First-principles data

| formula | space group | system | theory | remark | result |
|---|---|---|---|---|---|
| ZnCu2SiTe3S | No. 8 | substitutional Ag on the Zn site (AgZn) | a hydrogen-like model (on r2SCAN's band mass) | a hydrogen-like estimate | defect acceptor level above the valence band edge 0.03 eV; deepest defect level measured from the nearest band edge 0.03 eV |
| Cd3MgTe4 | No. 215 | substitutional Bi on the Te site (BiTe) | r2SCAN+rVV10, against HSE06's band edges | - | defect acceptor level above the valence band edge 0.89 eV; deepest defect level measured from the nearest band edge 0.89 eV; defect PL peak position 0.80 eV; defect capture barrier Eb (classical) 0.54 eV |
| monoclinic HfO2 | No. 14 | substitutional Y on the Hf site (YHf) | r2SCAN, against HSE06's band edges | - | defect acceptor level above the valence band edge 0.76 eV; deepest defect level measured from the nearest band edge 0.76 eV; defect PL peak position 3.86 eV; defect capture barrier Eb (classical) 3.47 eV |